{"compound": "orthorhombic Sn4Mg3Ca2", "space_group": "Cmce", "method": "DFT-r2SCAN", "formation energy relative to the convex hull [meV atom⁻¹]": 123, "E_coh per atom [eV atom⁻¹]": 2.85, "total DOS at the Fermi energy [per eV per atom]": 0.57, "Sommerfeld constant without mass enhancement [mJ/(mol K²)]": 12.06, "ρ [g/cm^3]": 4.41, "formation energy per atom including spin-orbit coupling [eV atom⁻¹]": -0.366}